Simulation summary

Calculations on Mg5Pt6In [P4/mmm] with DFT-PBEsol yield a unit cell volume of 188.2 Å³ and a number of formula units Z of 1. With DFT-r2SCAN, we obtain for Ag2HgAl2Se5 [No. 5] a conventional cell volume (20 atoms) of 510.4 Å³. Calculations on BaAu3As [No. 107] with DFT-r2SCAN yield a unit cell volume (Z = 2) of 236.0 Å³. Calculations on kesterite-type CZGSe with LAK yield a cell volume V (Z = 2) of 367.5 Å³.